Formula & Symmetry & Case & Theory & Remark & Result & observed \\
\hline
Ba1 Mg5 O6 & No. 12 & - & DFT (r2SCAN) & - & modulus of elasticity in shear 54 GPa; Young's modulus of elasticity 142 GPa & - \\
Cs2 Eu1 F6 Rb1 & No. 14 & - & DFT (r2SCAN) & - & number of electrons in occupied 4f states per Eu atom 6.1; occupied Eu 4f band centre relative to the VBM -0.61 eV; number of electrons in occupied 2p states per F atom 5.7; occupied F 2p band centre relative to the VBM -2.49 eV & - \\
Au3 Ca1 La1 Mg2 Te2 & No. 129 & - & r2SCAN, for the best-conducting or the mean polarisation & above a zero of ε1 at 2.71 eV that is too damped to count & lowest plasmon energy ħω_p (highest-conductivity or averaged polarization) 11.41 eV & - \\
Ba(N3)2 & P21/m & - & DFT (r2SCAN) & - & electric field gradient V$_{zz}$ at Ba -6.04 ×10²¹ V/m²; EFG asymmetry (Ba) 0.86; absolute value of the nuclear quadrupole coupling constant of barium 34.5 MHz; frequency of the uppermost Ba NQR line 19.3 MHz & - \\
C2 La5 Sn2 & No. 55 & - & DFT (r2SCAN) & - & D(E$_F$) with spin-orbit interaction 0.29 per eV per atom & - \\
Zr6ZnGa2 & P-62m & - & DFT (r2SCAN) & - & average Bader volume of Zr 18.7 Å3; average Bader volume of Zn 22.5 Å3; average Bader volume of Ga 25.0 Å3 & - \\
15R-ZnS & R3m & +3.6% uniaxial strain along [11-20] & DFT (r2SCAN) & - & static dielectric constant κ 8.7 & unstrained ZnS (β, F-43m): static permittivity = 8.3 \\
AlInN$_2$ (100) [Pmc2$_1$] [wurtzite (11-20)]/Cu$_2$HgGeS$_4$ (001) [I$\bar{4}$2m] junction & - & - & r2SCAN+rVV10 with HSE06 band edges & - & VBO (AlInN$_2$ − Cu$_2$HgGeS$_4$) -0.30 eV; CBO (AlInN$_2$ − Cu$_2$HgGeS$_4$) 1.13 eV & - \\
Li$_2$Te (111) [Fm$\bar{3}$m]/Ge (111) [Fd$\bar{3}$m] junction & - & - & r2SCAN+rVV10 with HSE06 band edges & - & VBO (Li$_2$Te − Ge) -1.47 eV; CBO (Li$_2$Te − Ge) 0.783 eV & - \\
Mo4 N3 & No. 194 & - & DFT (r2SCAN) & - & D$_{calc}$ 9.28 g/cm³; ΔE vs. competing phases 40 meV atom⁻¹; cohesive energy (E$_{coh}$) 5.70 eV atom⁻¹; N(E$_F$) 0.44 per eV per atom & - \\
Ca9 Fe2 N8 & No. 12 & - & DFT (r2SCAN) & - & modulus of elasticity in shear 36 GPa; Young's modulus of elasticity 89 GPa & - \\
H8 N4 Rb1 Y1 & No. 15 & - & DFT (r2SCAN) & - & E$_{hull}$ 0.0 meV atom⁻¹; cohesive energy (E$_{coh}$) 3.67 eV atom⁻¹; D$_{calc}$ 2.43 g/cm³ & - \\
La1 Mn1 P2 Rh1 & No. 119 & - & DFT (r2SCAN) & - & average Bader volume of La 21.4 Å3; average Bader volume of Mn 11.0 Å3; average Bader volume of Rh 17.6 Å3; average Bader volume of P 19.7 Å3 & - \\
Al2 Mg3 & No. 65 & - & DFT (r2SCAN) & - & electronic DOS at the Fermi energy 0.40 per eV per atom & - \\
Ir1 Mn2 Pt9 & No. 123 & - & DFT (r2SCAN) & - & Mn 3d contribution to N(E$_F$) in states per eV per Mn atom 0.21; Ir 5d contribution to N(E$_F$) in states per eV per Ir atom 1.34; Pt 5d contribution to N(E$_F$) in states per eV per Pt atom 0.96 & - \\
Au3 Ga1 La2 & No. 25 & - & DFT (r2SCAN) & - & lowest zone-center optical phonon frequency (negative if imaginary) 53.36 cm^-1 & - \\